Calculated properties

Q: What does PET-OMAD-S (machine-learned potential) give for neutral Zr_Sn in a sheet of ZrTiSnS6 (36-atom supercell, referenced to the pure elements) (remark: doubtful)?
A: The defect formation enthalpy ΔH_f is -3.89 eV.

Task: estimate the HSE06 result for P on Al's site in amorphous HfAl2O5 (mean over sites) (remark: this method failed its lab check; a learned potential made the glass).
Answer: charge-state transition level (+/2+) referenced to the VBM 4.51 eV, charge-state transition level (+/2+) under the CBM 1.22 eV, charge-state transition level (0/+) referenced to the VBM 2.58 eV, charge-state transition level (0/+) under the CBM 3.15 eV, charge-state transition level (-/0) referenced to the VBM 5.16 eV and charge-state transition level (-/0) under the CBM 0.57 eV

Q: What does r2SCAN give for Ce5Am3N8 [R-3m, no. 166]?
A: The cell volume per atom is 16.1 Å^3/atom.

Q: What does r2SCAN with HSE06 band edges give for Zn_Si in 3C-SiC [F-43m, no. 216] (remark: further charges may be stable)?
A: The charge-state transition level (2-/-) referenced to the VBM is 1.57 eV and the charge-state transition level (2-/-) under the CBM is 0.66 eV.

Q: What does r2SCAN give for Y2NiPt3In2 [P3m1]?
A: The hyperbolic window width is 0.00 eV and the mean interband ε″ (800–2500 nm) is 36.

Q: What does r2SCAN give for Ti3Ir2CuGaAl2 [Amm2]?
A: The magnetic moment per atom is 0.01 μB per atom.

Q: What does r2SCAN+rVV10 give for C12H14Cl4N2O2U [P-1, no. 2]?
A: The V_zz at the N nucleus is 1.68 ×10²¹ V/m², the N quadrupolar asymmetry parameter η_Q is 0.73, the absolute value of eQV_zz/h at the nitrogen nucleus is 0.832 MHz, the N NQR frequency ν_NQR (highest line) is 0.776 MHz, the V_zz at the U nucleus is 74.3 ×10²¹ V/m² and the U quadrupolar asymmetry parameter η_Q is 0.16.

Q: What does r2SCAN give for Ba3Mg3Al8 [Immm, no. 71]?
A: The average Bader volume per Ba atom is 27.4 Å^3, the average Bader volume per Mg atom is 15.0 Å^3 and the average Bader volume per Al atom is 28.7 Å^3.

Q: What does r2SCAN with HSE06 band edges give for S_Se in Cu2HgSiSe2S2 [Fmm2, no. 42] (growth conditions giving the lowest defect formation energy)?
A: The defect formation enthalpy with the Fermi energy at midgap is 0.09 eV.

Task: estimate the r2SCAN with HSE06's shift result for melt-quenched amorphous Ge16Te35Se49 (remark: a learned potential made the glass; this method failed a lab check: Tauc gap, between like materials).
Answer: computed Tauc optical gap 1.027 eV

Task: estimate the r2SCAN result for a (103) slab of Mg3Hf2TiPt6 [I4/mmm, no. 139].
Answer: surface energy σ 1.48 J/m^2

Q: What does r2SCAN+rVV10 give for Pb2CdUS6 [R3, no. 146]?
A: The E(VB) − E(VB−1) is 0.14 eV.